| Compound | Symmetry | Method | Remark | Result |
|---|---|---|---|---|
| NiAg2CuIn2 | P3m1 | DFT-PBEsol | - | cell volume V (Z = 1) 96.38 Å³ |
| Na₆PdI₈ | C2/m, #12 | r2SCAN+rVV10 | - | cell volume V 1016 Å³; number of formula units Z 2; volume per atom 33.88 Å³ |
| Au₉Cd₃SnPb₂ | R3, #146 | DFT-PBEsol | - | cell volume V (hexagonal axes, Z = 3) 955.1 Å³; volume per atom 21.22 Å³ |
| NbNi₅ | Cmmm, #65 | optB86b-vdW | - | cell volume V (Z = 2) 139.4 Å³ |
| ZnO | F4̄3m, #216 | DFT-PBEsol | - | cell volume V 94.73 Å³; number of formula units Z 4 |
| Cd₄MgSe₄Te | Imm2, #44 | hybrid DFT (HSE06) | - | cell volume V (20 atoms) 595.1 Å³ |
| Hf4IrAuSi4 | P4/m | MACE-MPA-0 (machine-learned potential) | - | cell volume V (Z = 1) 164.8 Å³ |
| TmPtGa | Pnma | DFT (r2SCAN) | - | cell volume V (12 atoms) 224.9 Å³ |
| Li2PdZn | Fm-3m | DFT (r2SCAN) | - | cell volume V (16 atoms) 213.1 Å³ |
| LaNbO₄ | I4₁/amd, #141 | OFR2 | - | cell volume V 388.5 Å³; number of formula units Z 4 |
| Eu₂STe | P4/mmm, #123 | DFT (r2SCAN) | - | cell volume V 122.6 Å³; number of formula units Z 1; volume per atom 30.65 Å³ |
| Zr2Ir3Al2 | R-3m | DFT (r2SCAN) | - | cell volume V (hexagonal axes, 21 atoms) 366.3 Å³ |
| BaSi6ON8 | Imm2 | DFT (r2SCAN) | - | cell volume V 382.1 Å³; number of atoms in the cell 32; volume per atom 11.94 Å³ |
| CuPt-ordered In₂AsSb | - | PET-OMat-S (machine-learned potential) | - | cell volume V (hexagonal axes) 397.0 Å³; number of formula units Z 3; volume per atom 33.08 Å³ |
| HfZrO₄ | P2₁/c, #14 | DFT (r2SCAN) | - | cell volume V (24 atoms) 280.3 Å³ |
| Na₂Hg₂GeSn | P6̄m2, #187 | DFT (r2SCAN) | - | cell volume V 142.4 Å³; number of formula units Z 1 |
| Ag₃Pb | Pm3̄m, #221 | DFT-PBE | - | cell volume V (Z = 1) 82.66 Å³ |
| C₁₂H₁₂CoN₁₀O₂ | P2₁/c, #14 | r2SCAN+rVV10 | - | cell volume V 706.7 Å³; number of atoms in the cell 74 |
| Sn5Te | C2/m | DFT-PBEsol | - | cell volume V 318.3 Å³; number of formula units Z 2 |
| Co₃Al₂Ge₂ | Immm, #71 | DFT (r2SCAN) | - | cell volume V 177.5 Å³; number of formula units Z 2 |
| Ni₂CuAuTe₈ | C2/m, #12 | MACE-MPA-0 (machine-learned potential) | - | cell volume V 601.3 Å³; number of atoms in the cell 24 |
| SrTiO₃ | P4mm, #99 | rigid-ion Morse (force field) | doubtful | cell volume V (5 atoms) 60.36 Å³ |
| Sr4NiO6 | R-3c | r2SCAN+U | - | cell volume V (hexagonal axes, 66 atoms) 938.5 Å³ |
| YAlN₂ | Pna2₁, #33 | r2SCAN+D3(BJ)-ATM | - | cell volume V (16 atoms) 217.8 Å³ |